Simulation summary

Compound, Space group, Functional, Result
AgCo, P63/mmc, r²SCAN, unit cell volume 57.54 Å³; number of formula units Z 2
VCrS4, C2/m, r²SCAN, unit cell volume (Z = 4) 522.0 Å³
SbAsBr5F3, P1, r²SCAN+rVV10, unit cell volume 275.3 Å³; number of formula units Z 1
PdPtIn2, P-3m1, r²SCAN, unit cell volume (Z = 1) 81.24 Å³
InAlPSb, P21/m, HSE, unit cell volume 181.9 Å³; number of formula units Z 2
K8I3BrCl4, R-3m, r²SCAN+rVV10, unit cell volume (hexagonal axes) 1697 Å³; number of formula units Z 3
ReW3, Pm-3n, GGA-PBE, unit cell volume 127.9 Å³; number of formula units Z 2
Sn2SrCaO6, P4/mmm, GGA-PBEsol, unit cell volume (10 atoms) 132.2 Å³
ErCo2B2, I4/mmm, r²SCAN, unit cell volume (Z = 2) 113.8 Å³
GaRbGeBr2Cl4, C2, SCAN+rVV10, unit cell volume 549.8 Å³; number of formula units Z 2; volume per atom 30.54 Å³
Bi3Al3CdZn2Te3, Cm, HSE, unit cell volume 756.0 Å³; number of formula units Z 2; volume per atom 31.50 Å³
SnAgY, P63mc, PET-OMAD-S (machine-learned potential), unit cell volume (Z = 2) 137.2 Å³
Zn3Li4, P6/mmm, WC, unit cell volume 104.1 Å³; number of atoms in the cell 7; volume per atom 14.87 Å³
Ni4CoYSi3, Cmcm, r²SCAN, unit cell volume 480.2 Å³; number of formula units Z 4
Ga6Ni4La, P-6m2, OFR2, unit cell volume (Z = 1) 161.9 Å³; volume per atom 14.71 Å³
Cs4TeI2, Cmmm, r²SCAN+rVV10, unit cell volume 931.8 Å³; number of atoms in the cell 14
CdPb4Te5, I4/mmm, HSEsol, unit cell volume 642.8 Å³; number of formula units Z 2
HgIF, P21/m, HSE06+D3, unit cell volume (6 atoms) 153.0 Å³
Fe6Cu3PdNi2, P4/mmm, PET-OMat-S (machine-learned potential), unit cell volume 144.0 Å³; number of formula units Z 1; volume per atom 12.00 Å³
AgTiHf2, P4/mmm, HISS, unit cell volume (4 atoms) 79.41 Å³
NbLaCa2O6, I4/m, BEEF-vdW, unit cell volume 297.9 Å³; number of atoms in the cell 20; volume per atom 14.90 Å³
CrSrO2, P4/mmm, r²SCAN+U+rVV10, unit cell volume 53.88 Å³; number of atoms in the cell 4
Cd2HgSe3, Imm2, r²SCAN+rVV10, unit cell volume (12 atoms) 343.1 Å³
GaBiO3, P63/mmc, vdW-DF2, unit cell volume (10 atoms) 150.9 Å³; volume per atom 15.09 Å³